Calculated properties

monoclinic Ni2S in C2/c by HSE06 => calculated VBM–CBM gap 0.00 eV
rhombohedral Li4AgPu3S8 in R-3m by r2SCAN => calculated VBM–CBM gap 0.00 eV
trigonal BaPbAu2As2 in P-3m1 by HSE12s => calculated VBM–CBM gap 0.00 eV
monoclinic Pb2HfF8 in C2/m by HSE06 => calculated VBM–CBM gap 6.24 eV
monoclinic ordered BaMo0.5W0.5O4 in P2/c, 2 + 2 superlattice by HSE06 => calculated VBM–CBM gap 5.55 eV
YAu, (100) film, about 11 Å thick by PBEsol => calculated VBM–CBM gap 0.00 eV
mixed-valence perovskite CsAuBr3, (100) slab, 7.6 Å film by HSE06@PBE => calculated VBM–CBM gap 2.22 eV; vs experimental value: bulk CsAuBr3 (I4/mmm): band gap 1.6 eV
rhombohedral PbAl4Sb4S in R3m by HSE06 => calculated VBM–CBM gap 1.07 eV